tetragonal K4TeO5 in I4, No. 79; r2SCAN; enthalpy of formation: -1.60 eV/atom